At the r²SCAN+rVV10 level, C32H36N8O2Tl2 (No. 2) shows a hole mass 12° off [1−11] of 11 m_e and a hole mass 8° off [1−1−1] of 42 m_e.

At the r²SCAN+U level, Ca2CrRuO6 (No. 14) shows a hole mass 13° off the c-axis of 3.8 m_e, a m_h* (∥ b) of 4.2 m_e and a hole effective mass at 13° from the normal to the bc plane of 5.2 m_e.

According to r2SCAN meta-GGA, InTaF6 (No. 166) has a hole effective mass in the ab plane of 1.6 m_e and a m*_h,∥c of 1.7 m_e.

At the r2SCAN meta-GGA level, La3GdZr4O14 (No. 166) shows a hole effective mass in the ab plane of 2.0 m_e and a m*_h,∥c of 2.5 m_e.

At the r²SCAN+rVV10 level, NaOsH2Br8 (No. 12) shows a m_h* (∥ b) of 0.86 m_e, a hole effective mass along the a axis of 1.1 m_e and an effective hole mass along the ab-plane normal of 46 m_e.

According to r²SCAN+rVV10, Sc(NO3)3 (P21/c) has a hole effective mass at 19° from the a axis of 6.6 m_e, a m_h* (∥ b) of 9.6 m_e and a hole effective mass at 19° from the c* axis of 12 m_e.

At the r²SCAN+rVV10 level, chalcostibite-type CuSbSe2 shows a hole effective mass along the a axis of 1.4 m_e, a m_h* (∥ b) of 1.5 m_e and a m*_h,∥c of 2.3 m_e.

According to r2SCAN meta-GGA, beta-ZnC2O4 has a hole effective mass at 2° from the a axis of 0.73 m_e, a m_h* (∥ b) of 3.3 m_e and a hole effective mass at 2° from the c* axis of 3.5 m_e.

According to r²SCAN+rVV10, HgNpGeI6 (No. 149) has a hole effective mass in the ab plane of 1.6 m_e and a m*_h,∥c of 1.2 m_e.

According to r²SCAN+rVV10, Sb2OTe2 (No. 12) has a m_h* (∥ b) of 0.34 m_e, a hole effective mass at 16° from the c* axis of 0.36 m_e and a hole effective mass at 16° from the a axis of 10 m_e.

At the r2SCAN meta-GGA level, Ra3ZnNb2O9 (P-3m1) shows a hole effective mass in the ab plane of 1.9 m_e and a m*_h,∥c of 2.2 m_e.

According to r2SCAN meta-GGA, Ba3MoO6 (No. 12) has a hole effective mass at 4° from the normal to the bc plane of 1.6 m_e, a hole mass 4° off the c-axis of 1.8 m_e and a m_h* (∥ b) of 3.0 m_e.

At the r²SCAN+rVV10 level, Pb4MnS5 (No. 79) shows a hole effective mass in the ab plane of 0.47 m_e and a m*_h,∥c of 0.84 m_e.

According to r²SCAN+U+rVV10, FrCoBr3 (No. 194) has a hole effective mass in the ab plane of 2.1 m_e and a m*_h,∥c of 2.4 m_e.

At the r²SCAN+rVV10 level, C15H17Cl2NO (No. 9) shows a m*_h,∥c of 8.3 m_e.

At the r²SCAN+rVV10 level, C9H6BrClO (P21/c) shows a m_h* (∥ b) of 6.3 m_e, a hole effective mass at 4° from the a axis of 7.2 m_e and a hole effective mass at 4° from the c* axis of 20 m_e.

According to r²SCAN+rVV10, C10H7N3S2 (No. 11) has a m_h* (∥ b) of 3.7 m_e and a hole effective mass at 6° from the c* axis of 38 m_e.

At the r²SCAN+U level, FeSb(P2O7)2 (Pna21) shows a hole effective mass along the a axis of 20 m_e.

At the r²SCAN+rVV10 level, KPtPS4 (No. 140) shows a hole effective mass in the ab plane of 3.8 m_e and a m*_h,∥c of 0.95 m_e.

At the r2SCAN meta-GGA level, TlCu(SO4)2 (No. 147) shows a hole effective mass in the ab plane of 2.8 m_e and a m*_h,∥c of 2.0 m_e.

According to r²SCAN+rVV10, Sr3GaP3 (No. 62) has a m_h* (∥ b) of 0.25 m_e, a m*_h,∥c of 1.5 m_e and a hole effective mass along the a axis of 2.3 m_e.

At the r²SCAN+U+rVV10 level, Pb3MnBr6Cl2 (C2/m) shows a hole effective mass at 16° from the a axis of 1.2 m_e, a m_h* (∥ b) of 1.9 m_e and a hole effective mass at 16° from the c* axis of 5.6 m_e.

According to r²SCAN+rVV10, Cs6UO6 (R-3) has a hole effective mass in the ab plane of 2.8 m_e and a m*_h,∥c of 2.2 m_e.

At the r2SCAN meta-GGA level, FeAs4 (No. 15) shows a hole effective mass at 3° from the c* axis of 0.44 m_e, a hole effective mass at 3° from the a axis of 2.0 m_e and a m_h* (∥ b) of 4.8 m_e.